DFT results

According to PET-OMat-S (machine-learned potential), Al3As2Bi [I-4m2, No. 119] has a unit cell volume of 318.8 Å³ and a number of atoms in the cell of 12.
At the DFT-r2SCAN level, ZrMnRh2 [P4/mmm] shows a conventional cell volume of 63.12 Å³ and a number of atoms in the cell of 4.
According to DFT-PBEsol, Nb2WMoO8 [Cmmm] (remark: doubtful) has a conventional cell volume (24 atoms) of 270.9 Å³.
According to DFT-r2SCAN, Na12Nb4O15(O2) [P1, No. 1] has a unit cell volume (33 atoms) of 401.3 Å³.
At the DFT-PBEsol level, Hf3SnC [Cmcm] shows a conventional cell volume of 356.0 Å³ and a number of formula units Z of 4.
At the DFT-r2SCAN level, Ti4Ru3Cu [Pmmm, No. 47] shows a conventional cell volume of 115.0 Å³ and a number of atoms in the cell of 8.
According to WC, CaAl2As2 [R-3m, No. 166] has a cell volume V (hexagonal axes) of 347.7 Å³, a number of formula units Z of 3 and a volume per atom of 23.18 Å³.
At the DFT-r2SCAN level, Zr8SnSi3Ge4 [Cm, No. 8] shows a unit cell volume of 604.1 Å³, a number of formula units Z of 2 and a volume per atom of 18.88 Å³.
At the DFT-r2SCAN level, Ir2BrCl5 [Cm, No. 8] shows a unit cell volume of 387.7 Å³ and a number of formula units Z of 2.
At the PET-OMAD-S (machine-learned potential) level, Sc4InN5 [C2/m, No. 12] shows a unit-cell volume of 228.4 Å³, a number of formula units Z of 2 and a volume per atom of 11.42 Å³.
At the PET-MAD-S 1.6 (machine-learned potential) level, Cd3Be3S5Se [P3m1, No. 156] shows a unit cell volume of 240.8 Å³ and a number of formula units Z of 1.
At the DFT-PBEsol level, mercuric oxide [R3m, No. 160] shows a unit cell volume (hexagonal axes, 18 atoms) of 314.2 Å³ and a volume per atom of 17.46 Å³.
At the PBE+D3(BJ) level, antimony telluride [Pnma, No. 62] shows a cell volume of 633.0 Å³ and a number of atoms in the cell of 20.
At the r2SCAN+rVV10 level, Rb2AgSrI5 [Cmc2_1, No. 36] shows a unit cell volume (Z = 4) of 1477 Å³ and a volume per atom of 41.04 Å³.
According to DFT-PBEsol, Hf8Pt [I4/mmm] has a conventional cell volume (Z = 2) of 363.9 Å³ and a volume per atom of 20.22 Å³.
According to DFT-r2SCAN, Fe4O5 [Cmcm] (remark: not the ground state; doubtful) has a volume of the conventional unit cell of 355.3 Å³ and a number of formula units Z of 4.